Calculated properties

Formula & Space group & Functional & Result \\
\hline
trirutile ZnTa$_2$O$_6$ & - & GGA-PBEsol & volume of the conventional unit cell 205.8 Å³; number of formula units Z 2 \\
K$_2$CaCu$_6$O$_2$(AsO$_4$)$_4$ & C2 & r2SCAN+U & volume of the conventional unit cell (62 atoms) 840.7 Å³ \\
MgLu2HfO6 & R3 & MACE-MPA-0 (machine-learned potential) & volume of the conventional unit cell (hexagonal axes, 30 atoms) 378.9 Å³ \\
chalcopyrite In$_{0.5}$Ga$_{0.5}$P & I$\bar{4}$2d & OFR2 & volume of the conventional unit cell (16 atoms) 361.0 Å³ \\
Li$_2$FeGaO$_4$ & I$\bar{4}$2m & HSE & volume of the conventional unit cell (16 atoms) 173.0 Å³ \\
YAlF$_6$ & Fm$\bar{3}$m & r²SCAN & volume of the conventional unit cell (Z = 4) 502.4 Å³ \\
Cu$_2$SnSb & R$\bar{3}$m & GGA-PBEsol & volume of the conventional unit cell (hexagonal axes) 227.9 Å³; number of atoms in the cell 12 \\
RbLi4La & P6/mmm & LDA & volume of the conventional unit cell (6 atoms) 198.2 Å³; volume per atom 33.03 Å³ \\
KMgUCl6 & P-31c & r2SCAN+U & volume of the conventional unit cell (18 atoms) 553.0 Å³ \\
HgCdAgBSe4 & I-4 & optB88-vdW & volume of the conventional unit cell 398.6 Å³; number of atoms in the cell 16 \\
ordered Hf$_{0.25}$Zr$_{0.75}$ & P$\bar{6}$m2 & r²SCAN & volume of the conventional unit cell (4 atoms) 92.75 Å³ \\
CaZrGa & P4/nmm & r²SCAN & volume of the conventional unit cell 154.2 Å³; number of atoms in the cell 6 \\
Pb$_4$CdS$_5$ & I4 & GGA-PBEsol & volume of the conventional unit cell 491.8 Å³; number of atoms in the cell 20 \\
Pd9Te4 & P21/c & r²SCAN & volume of the conventional unit cell 947.4 Å³; number of formula units Z 4; volume per atom 18.22 Å³ \\
Cu$_4$Ag$_2$PdIn$_3$Sn$_2$ & Pm & GGA-PBEsol & volume of the conventional unit cell 456.4 Å³; number of formula units Z 2; volume per atom 19.02 Å³ \\
Ca2YSe3 & P-3m1 & GGA-PBEsol & volume of the conventional unit cell (6 atoms) 145.5 Å³ \\